{"formula": "Ca5AgZn4", "sg": "P4/mmm", "xc": "r²SCAN", "3d-projected local density of states at the Fermi level per eV per calcium atom": 0.65, "4d-projected local density of states at the Fermi level per eV per silver atom": 0.027, "3d-projected local density of states at the Fermi level per eV per zinc atom": 0.005}